crystal  space group  method  result
LiHfCoGe  F-43m, #216  DFT (PBEsol)  unit cell volume 209.6 Å³; number of atoms in the cell 16
Zn5SeTe4  R3m, #160  PET-OMAD-S (machine-learned potential)  volume of the unit cell (hexagonal axes) 806.1 Å³; number of formula units Z 3
PdPtNiGa  P4/nmm, #129  hybrid DFT (HSE06)  conventional cell volume 108.4 Å³; number of atoms in the cell 8
RhBi  P4/nmm, #129  DFT (r2SCAN)  unit cell volume 105.8 Å³; number of atoms in the cell 4; volume per atom 26.45 Å³